Calculated properties

crystal & space group & functional & remark & result \\
\hline
Cu & I4/mmm, No. 139 & DFT-LDA & - & unit cell volume (2 atoms) 21.78 Å³ \\
P$_{6}$Se$_{18}$Y$_{4}$ & P321, No. 150 & HSE06 hybrid DFT & - & unit cell volume 913.1 Å³; number of formula units Z 1 \\
WMn2Sn & Fm-3m & PET-MAD-S 1.6 (machine-learned potential) & - & unit cell volume (Z = 4) 221.6 Å³ \\
FeO$_{3}$V & R3c, No. 161 & PET-OMat-S (machine-learned potential) & - & unit cell volume (hexagonal axes) 316.2 Å³; number of atoms in the cell 30 \\
Fe$_{7}$Y$_{2}$ & R$\bar{3}$m, No. 166 & r2SCAN meta-GGA & - & unit cell volume (hexagonal axes, Z = 6) 836.5 Å³ \\
GaLa$_{2}$NiSi$_{2}$ & Imm2, No. 44 & PET-OMat-S (machine-learned potential) & - & unit cell volume 258.6 Å³; number of atoms in the cell 12 \\
Re2AlB2 & Cmmm & PET-MAD-S 1.6 (machine-learned potential) & - & unit cell volume (Z = 2) 105.1 Å³ \\
Ti-Nb-W-Al compound TiNbWAl9 & Fmm2 & HSEsol & - & unit cell volume (Z = 4) 723.7 Å³; volume per atom 15.08 Å³ \\
Ba4YPt3O12 & C2/m & r2SCAN meta-GGA & - & unit cell volume 604.0 Å³; number of formula units Z 2 \\
Ge$_{2}$Lu$_{2}$Te$_{7}$ & C2/m, No. 12 & DFT (PBEsol) & - & unit cell volume 755.7 Å³; number of formula units Z 2 \\
AuLaSn & P6$_{3}$mc, No. 186 & r2SCAN+rVV10 & - & unit cell volume (Z = 2) 155.5 Å³ \\
WTe3 & P21/m & rVV10 & - & unit cell volume 215.8 Å³; number of atoms in the cell 8 \\
Co4Ga3Ge & Im-3m & r2SCAN meta-GGA & - & unit cell volume (16 atoms) 187.4 Å³ \\
SnHfSi2O8 & P2/m & PET-OMAD-S (machine-learned potential) & - & unit cell volume 120.1 Å³; number of atoms in the cell 12; volume per atom 10.01 Å³ \\
Be$_{2}$LaN$_{2}$ & I4/mcm, No. 140 & r2SCAN+rVV10 & - & unit cell volume 235.6 Å³; number of formula units Z 4 \\
AsFO$_{4}$V & P2/c, No. 13 & r2SCAN+U+rVV10 & - & unit cell volume 157.5 Å³; number of formula units Z 2; volume per atom 11.25 Å³ \\
WC-type NbN & P-6m2 & rMS-RPBEl & - & unit cell volume 21.71 Å³; number of atoms in the cell 2; volume per atom 10.86 Å³ \\
CsLiO$_{4}$S & F$\bar{4}$3m, No. 216 & HSE06 hybrid DFT & - & unit cell volume (Z = 4) 480.5 Å³ \\
LaB4 & P4/mbm & HSEsol & - & unit cell volume (Z = 4) 218.8 Å³ \\
Cu3Ag3Sn2 & Pmm2 & DFT (PBEsol) & - & unit cell volume (8 atoms) 129.1 Å³ \\
O$_{12}$Ti$_{6}$W & R$\bar{3}$, No. 148 & DFT (PBEsol) & - & unit cell volume (hexagonal axes, Z = 3) 579.5 Å³ \\
GeIrTa & P$\bar{4}$3m, No. 215 & PET-MAD-S 1.6 (machine-learned potential) & - & unit cell volume (12 atoms) 227.1 Å³ \\
inverse perovskite BaF$_{3}$Li & - & PBE0 & - & unit cell volume 63.65 Å³; number of formula units Z 1 \\
delta-O$_{5}$PV & - & WC & - & unit cell volume (56 atoms) 696.0 Å³ \\
AuBa$_{2}$Pd$_{2}$Sr$_{2}$ & R3m, No. 160 & r2SCAN meta-GGA & - & unit cell volume (hexagonal axes, 21 atoms) 678.1 Å³; volume per atom 32.29 Å³ \\
AuH$_{2}$I$_{4}$Rb & I222, No. 23 & r2SCAN meta-GGA & - & unit cell volume (16 atoms) 551.3 Å³; volume per atom 34.45 Å³ \\
Sr8V6O19 & C2/m & r2SCAN meta-GGA & - & unit cell volume (66 atoms) 829.0 Å³ \\
Al$_{3}$Ga$_{2}$P$_{5}$ & R3m, No. 160 & DFT (PBEsol) & - & unit cell volume (hexagonal axes) 609.6 Å³; number of formula units Z 3; volume per atom 20.32 Å³ \\
F$_{6}$LiOs & R$\bar{3}$, No. 148 & HSE06 hybrid DFT & doubtful: two programs disagree under PBEsol & unit cell volume (hexagonal axes) 328.5 Å³; number of formula units Z 3 \\
PtTe & R$\bar{3}$m, No. 166 & r2SCAN+rVV10 & - & unit cell volume (hexagonal axes) 275.4 Å³; number of formula units Z 6 \\
AsGa$_{2}$InP$_{2}$ & Imm2, No. 44 & PW91 & - & unit cell volume 288.3 Å³; number of atoms in the cell 12; volume per atom 24.03 Å³ \\
BiIn$_{3}$Te$_{6}$ & R3m, No. 160 & rVV10 & - & unit cell volume (hexagonal axes, 30 atoms) 996.1 Å³ \\